{"compound": "BaAg2GaGe", "space_group": "P4/nmm", "method": "r2SCAN", "average Bader volume of Ba [Å³]": 26.2, "average Bader volume of Ag [Å³]": 22.9, "average Bader volume of Ga [Å³]": 20.6, "average Bader volume of Ge [Å³]": 23.3}
{"compound": "EuRh2Ge2", "space_group": "I4/mmm", "method": "r2SCAN", "average Bader volume of Eu [Å³]": 18.8, "average Bader volume of Rh [Å³]": 18.9, "average Bader volume of Ge [Å³]": 17.5}